Calculated properties

Task: estimate the GGA-PBEsol result for Gd$_3$Ag$_3$Si$_2$Ge (P$\bar{6}$2m) (remark: other calculations of this phase find no net moment).
Answer: total magnetic moment 21.11 μB per formula unit

Q: What does r²SCAN+rVV10 give for Pb$_3$O$_2$Br$_2$ (C2/m)?
A: The total magnetic moment is 0.00 μB per formula unit.

Q: What does r²SCAN+U give for CeI2Br (#11)?
A: The total magnetic moment is 1.0 μB per formula unit.

Q: What does r²SCAN give for Ti$_3$Si (I$\bar{4}$)?
A: The total magnetic moment is 0.00 μB per formula unit.